Within GGA-PBEsol, cubic SrNaP (space group F$\bar{4}$3m) is found to have a cell volume V of 339.5 Å³ and a number of atoms in the cell of 12.

Within r²SCANh, trigonal SnAg$_{16}$Ca$_7$Se$_{16}$ (space group P$\bar{3}$m1) is found to have a cell volume V of 930.0 Å³ and a number of atoms in the cell of 40.

AlB2-type magnesium diboride (space group P6/mmm) was studied in PET-OMat-S (machine-learned potential), where its cell volume V equals 28.85 Å³, its number of formula units Z equals 1 and its volume per atom equals 9.618 Å³.

Within r²SCAN, Ni4InBi (space group P-6m2) is found to have a cell volume V (Z = 1) of 85.97 Å³.